Task: estimate the PET-OMat-S+D3(BJ) (machine-learned potential) result for SiI₃ in R3̄.
Answer: unit-cell volume (hexagonal axes) 973.9 Å³ and number of atoms in the cell 24

Task: estimate the r2SCAN result for CaMgFeF₆ in P312.
Answer: unit cell volume (9 atoms) 116.5 Å³

Task: estimate the r2SCAN result for Ni₃₁Si₁₂ in P321.
Answer: volume of the unit cell (43 atoms) 457.9 Å³

Q: What does r²SCAN+D3(BJ) give for LiScO₂ in I4̄2d?
A: The unit cell volume (16 atoms) is 194.1 Å³.

Q: What does r2SCAN give for KNa₂VSe₄ in I4̄2m?
A: The cell volume is 469.4 Å³ and the number of atoms in the cell is 16.

Task: estimate the r2SCAN result for Na₂BrCl in R3̄m.
Answer: unit cell volume (hexagonal axes) 289.6 Å³, number of formula units Z 3 and volume per atom 24.13 Å³

Q: What does r2SCAN give for Ti₃Sn in Pm3̄n?
A: The cell volume V is 142.9 Å³ and the number of atoms in the cell is 8.

Q: What does r2SCAN give for Cu2CoGeSe4 in I-4?
A: The unit cell volume (16 atoms) is 340.6 Å³.